* a-B0.6Y0.4O0.91N0.39 deposited on 4H-SiC: r²SCAN with hybrid band edges (remark: a learned potential made the glass) valence band offset ΔEv (positive if lower in B0.6Y0.4O0.91N0.39) 1.433 eV
* Cu gate electrode on a-ZrO2: r²SCAN with HSE06 band edges (remark: a learned potential made the glass; doubtful) Schottky barrier height for holes 3.838 eV
* largely disordered AlCa on amorphous ZrO2 with 2 O/nm² between them: r²SCAN with HSE06 band edges (remark: a learned potential made the glass; doubtful) Schottky barrier height for holes 4.464 eV
* crystalline Nb3HfN4 gate electrode on a-HfO2, with 2 O/nm² at the interface: r²SCAN with HSE06 band edges (remark: a learned potential made the glass; doubtful) Schottky barrier height for holes 3.617 eV
* NiAs (10-11) contact to InS (100): r²SCAN+rVV10 with HSE06 band edges (remark: this method failed a lab check: a barrier's change between two metals on one substrate) Schottky barrier height for holes 1.83 eV
* BeTl gate electrode on a-HfO2: r²SCAN with HSE06 band edges (remark: a learned potential made the glass; doubtful) Schottky barrier height for holes 4.43 eV
* Au3Ni gate electrode on a-Al2O3: r²SCAN with HSE06 band edges (remark: a learned potential made the glass; doubtful) Schottky barrier height for holes 3.403 eV
* a-Mg2Nb2O7 deposited on 4H-SiC: r²SCAN with hybrid band edges (remark: a learned potential made the glass) valence band offset ΔEv (positive if lower in Mg2Nb2O7) 2.581 eV
* largely disordered NiZr gate electrode on a-Al2O3, with 7 O/nm² at the interface: r²SCAN with HSE06 band edges (remark: a learned potential made the glass; doubtful) Schottky barrier height for holes 4.882 eV
* PbRu on amorphous SiO2: r²SCAN with HSE06 band edges (remark: a learned potential made the glass; doubtful) Schottky barrier height for holes 5.164 eV
* Co3Ni on amorphous ZrO2: r²SCAN with HSE06 band edges (remark: a learned potential made the glass; doubtful) Schottky barrier height for holes 3.592 eV
* a-Ti0.8Be0.2O1.1N0.47 deposited on GaN: r²SCAN with hybrid band edges (remark: a learned potential made the glass) valence band offset ΔEv (positive if lower in Ti0.8Be0.2O1.1N0.47) -0.08 eV
* crystalline MoPt gate electrode on a-ZrO2, with 2 O/nm² at the interface: r²SCAN with HSE06 band edges (remark: a learned potential made the glass; doubtful) Schottky barrier height for holes 3.202 eV
* LaSn gate electrode on a-Al2O3: r²SCAN with HSE06 band edges (remark: a learned potential made the glass; doubtful) Schottky barrier height for holes 4.91 eV
* crystalline NiW gate electrode on a-HfO2, with 4.5 O/nm² at the interface: r²SCAN with HSE06 band edges (remark: a learned potential made the glass; doubtful) Schottky barrier height for holes 3.477 eV
* IrPd gate electrode on a-ZrO2: r²SCAN with HSE06 band edges (remark: a learned potential made the glass; doubtful) Schottky barrier height for holes 3.17 eV